r²SCAN predicts that Na2Zn(PO4)(OH) (P2_1/c) (for T = 300 K) has a grain-interior phonon thermal conductivity parallel to c at 100 nm grain size of 1.2 W/mK.
r2SCAN+rVV10 predicts that Ag2BeSnSe4 (I-4) (for T = 300 K) has a lattice thermal conductivity along the a axis within a single 100 nm grain of 0.65 W/mK, a b-axis κ_ph within one 100 nm crystallite of 0.65 W/mK and a grain-interior phonon thermal conductivity parallel to c at 100 nm grain size of 0.48 W/mK.
r²SCAN predicts that beta-bismuth fluoride (for T = 300 K) has a lattice thermal conductivity along the a axis within a single 100 nm grain of 2.0 W/mK, a b-axis κ_ph within one 100 nm crystallite of 1.8 W/mK and a grain-interior phonon thermal conductivity parallel to c at 100 nm grain size of 1.3 W/mK.
r2SCAN+rVV10 gives ordered Mg0.5Zn0.5Te (R3m) (for T = 300 K) a lattice thermal conductivity along the a axis within a single 100 nm grain of 5.2 W/mK, a b-axis κ_ph within one 100 nm crystallite of 5.2 W/mK and a grain-interior phonon thermal conductivity parallel to c at 100 nm grain size of 4.0 W/mK.
r²SCAN gives Cs3Ga2F9 (P6_3/mmc) (for T = 300 K) a lattice thermal conductivity along the a axis within a single 100 nm grain of 0.76 W/mK, a b-axis κ_ph within one 100 nm crystallite of 0.76 W/mK and a grain-interior phonon thermal conductivity parallel to c at 100 nm grain size of 0.93 W/mK.
r2SCAN+U+rVV10 predicts that alpha-VTeO4 (for T = 300 K) has a lattice thermal conductivity along the a axis within a single 100 nm grain of 2.7 W/mK, a b-axis κ_ph within one 100 nm crystallite of 2.7 W/mK and a grain-interior phonon thermal conductivity parallel to c at 100 nm grain size of 6.1 W/mK.
r²SCAN gives BaMnRhO6 (P312) (for T = 600 K) a lattice thermal conductivity along the a axis within a single 100 nm grain of 3.0 W/mK, a b-axis κ_ph within one 100 nm crystallite of 3.0 W/mK and a grain-interior phonon thermal conductivity parallel to c at 100 nm grain size of 1.3 W/mK.
r2SCAN+U predicts that SrMnSi2O6 (C2/c) (for T = 600 K) has a lattice thermal conductivity along the a axis within a single 100 nm grain of 2.0 W/mK, a b-axis κ_ph within one 100 nm crystallite of 1.7 W/mK and a grain-interior phonon thermal conductivity parallel to c at 100 nm grain size of 3.3 W/mK.
r²SCAN predicts that samarium hydroxide sulfate (Sm(SO4)(OH)) (P2_1/c) (for T = 300 K) has a lattice thermal conductivity along the a axis within a single 100 nm grain of 2.5 W/mK, a b-axis κ_ph within one 100 nm crystallite of 1.7 W/mK and a grain-interior phonon thermal conductivity parallel to c at 100 nm grain size of 1.9 W/mK.
r²SCAN predicts that Ca3Fe2N4 (Imm2) (at 300 K) has a lattice thermal conductivity along the a axis within a single 100 nm grain of 2.3 W/mK, a b-axis κ_ph within one 100 nm crystallite of 3.8 W/mK and a grain-interior phonon thermal conductivity parallel to c at 100 nm grain size of 1.8 W/mK.
r2SCAN+rVV10 gives CsEuAsS3 (P21/c) (at 300 K) a lattice thermal conductivity along the a axis within a single 100 nm grain of 0.34 W/mK, a b-axis κ_ph within one 100 nm crystallite of 0.39 W/mK and a grain-interior phonon thermal conductivity parallel to c at 100 nm grain size of 0.36 W/mK.
r²SCAN predicts that SiPN3 (Cc) (at 600 K) has a lattice thermal conductivity along the a axis within a single 100 nm grain of 18 W/mK, a b-axis κ_ph within one 100 nm crystallite of 19 W/mK and a grain-interior phonon thermal conductivity parallel to c at 100 nm grain size of 18 W/mK.